orthorhombic Sb2Se3 [Pnma] / BLYP (remark: it relaxed far from the starting structure) / unit cell volume (Z = 4) 943.6 Å³ / volume per atom 47.18 Å³
MgIn$_{2}$O$_{4}$ [I4/mmm] / DFT-PBEsol / unit cell volume 161.4 Å³ / number of atoms in the cell 14
chalcopyrite MgSiP$_{2}$ [I$\bar{4}$2d] / DFT-PBEsol / unit cell volume (Z = 4) 331.3 Å³ / volume per atom 20.71 Å³
CsRbC$_{2}$N$_{2}$ [Pmm2] / DFT (r2SCAN) / unit cell volume 174.8 Å³ / number of formula units Z 1
Na2ZnGe2Se6 [I4/mcm] / OFR2 / unit cell volume (44 atoms) 1115 Å³
8H-LiBa$_{4}$Nb$_{3}$O$_{12}$ / r²SCAN+rVV10 / unit cell volume 551.6 Å³ / number of atoms in the cell 40 / volume per atom 13.79 Å³
NbTi$_{3}$Si$_{2}$Ge$_{2}$ [Pmmm] / DFT-PBE / unit cell volume 126.1 Å³ / number of atoms in the cell 8
Ca$_{2}$Mg$_{3}$CdSb$_{4}$ [Cm] / DFT (LDA) / unit cell volume 532.7 Å³ / number of formula units Z 2 / volume per atom 26.63 Å³
SrCaMgPAs [Cmc2$_{1}$] / PET-OMAD-S+D3(BJ) (machine-learned potential) / unit cell volume 478.7 Å³ / number of formula units Z 4 / volume per atom 23.93 Å³
PdBr$_{3}$F [C2/m] / DFT (r2SCAN) / unit cell volume 469.8 Å³ / number of atoms in the cell 20 / volume per atom 23.49 Å³
NbRu$_{5}$PtAl$_{5}$ [I$\bar{4}$m2] / optB86b-vdW / unit cell volume (24 atoms) 334.0 Å³
TaPt [Pm$\bar{3}$m] / OFR2 / unit cell volume 33.22 Å³ / number of formula units Z 1 / volume per atom 16.61 Å³
CaMg$_{2}$ZnN [P4/mmm] / HSE12s / unit cell volume 90.57 Å³ / number of formula units Z 1
GeSi4C5 [I-4m2] / DFT-PBE / unit cell volume 216.5 Å³ / number of formula units Z 2 / volume per atom 10.82 Å³
BaMgAuSi$_{2}$ [I$\bar{4}$m2] / r²SCAN-L / unit cell volume 220.4 Å³ / number of atoms in the cell 10
Sc$_{3}$InBN$_{5}$ [I4mm] / DFT-PBEsol / unit cell volume 219.7 Å³ / number of atoms in the cell 20
ZrTi$_{3}$O$_{8}$ [Cm] / PET-OMat-S (machine-learned potential) / unit cell volume (24 atoms) 311.0 Å³
Y$_{6}$Co$_{2}$Ir [C2/m] / DFT (r2SCAN) / unit cell volume (36 atoms) 855.7 Å³
CsNa2CeCl6 [R3] / PBE0 / unit cell volume (hexagonal axes) 946.6 Å³ / number of atoms in the cell 30 / volume per atom 31.55 Å³
Mg$_{2}$ZnN$_{2}$ [I4/mmm] / PET-MAD-S 1.6 (machine-learned potential) / unit cell volume 118.6 Å³ / number of atoms in the cell 10
Mg$_{2}$SeS [R$\bar{3}$m] / r²SCAN+rVV10 / unit cell volume (hexagonal axes) 226.3 Å³ / number of formula units Z 3
MnS [P6$_{3}$/mmc] / DFT (r2SCAN) / unit cell volume (Z = 2) 69.64 Å³ / volume per atom 17.41 Å³
CsCl-type YCu / DFT (LDA) / unit cell volume (Z = 1) 38.57 Å³
Ba$_{3}$SrMg$_{2}$As$_{4}$ [Cm] / DFT-PBEsol / unit cell volume 612.9 Å³ / number of formula units Z 2